Simulation summary

Q: What does HSE06+D3 give for BSb [F-43m]?
A: The formation energy from the elements is 0.28 eV per atom.